r2SCAN meta-GGA gives La5Ni5Zn2 (C2/m) a V_zz(Zn) of 8.18 ×10²¹ V/m², an EFG asymmetry parameter η at the Zn site of 0.74, a Zn quadrupolar coupling magnitude of 24.1 MHz and a position of the highest-frequency peak in the zinc NQR spectrum of 6.66 MHz. r2SCAN meta-GGA predicts that Ba4Re2O9(BO3) (Cm) has a per-atom electron population of the occupied O(2p) states of 4.9 and a mean energy of the filled oxygen 2p states measured from the valence band edge of -4.52 eV. PBEsol+DMFT gives Ca2Pt2CoNiP4 (C222) a long-time d-shell moment in the paramagnet (maximum over sites) of 0.738 μB, a largest instantaneous d-electron local moment of 1.484 μB and a quasi-particle mass in units of the bare band mass of 1.859. GAM predicts that Au3Ni4Si (P4/mmm) (at 9 GPa) (remark: doubtful: the average over energy may be far from the value at the Fermi level itself, and can even change the other way) has a N(E) within ~0.2 eV of E_F of 0.840 states/eV per atom. r2SCAN+U+rVV10 gives Cr2XeF10 (P-1) a C24 of -6.6 GPa, a C25 of 0.6 GPa, a C26 of 1.7 GPa, a C34 of -6.6 GPa, a C35 of 5.0 GPa and a C36 of 0.8 GPa. r2SCAN+rVV10 gives Ca10Bi4O3 (I4/mmm) (remark: metallic, and in good metals electrons carry most of the heat) a B/G ratio of 1.82, a longitudinal sound velocity v_L of 4.05 km s⁻¹, a sound velocity v_T (shear mode) of 2.28 km s⁻¹, an average elastic wave velocity v_m of 2.54 km s⁻¹, a θ_D of 261 K and a κ_min of 0.57 W/m·K. a fit to the RPA's screening (on r2SCAN's bands) predicts that AgBS2 (I-42d) has an inverse screening length of 1.38 Å⁻¹. r2SCAN meta-GGA gives Sc4Pd3Zn2 (C2/m) a plasma frequency of 3.53 eV, an rms electron group velocity at E_F of 3.95 ×10⁵ m/s, a product of electrical resistivity ρ and carrier mean free path λ of 16.9 ×10⁻¹⁶ Ω m², a lowest plasma frequency ω_p of 3.25 eV, a maximum plasma frequency of 3.93 eV and a ρλ product along the best axis of 14.7 ×10⁻¹⁶ Ω m².